AuAgCl$_6$ (P312), sheared by +1.12% between the [0001] and [1-100] axes by MACE-MPA-0 (machine-learned potential) → minimum optical phonon frequency ω$_{min}$ at the Γ point (imaginary modes negative) 57.58 1/cm
ZrGa3 (I4/mmm) by r2SCAN → CIE L* 79, CIELAB a* -2, b* (CIELAB color) -4, C* value in CIELAB color space 4
YZn9Al2 (I41/amd) by r2SCAN → volume per atom 16 Å3/atom
(1 1 0) SrCaSi surface (F-43m), 5.2 Å thin film by PBEsol → surface formation energy 0.6 J/m2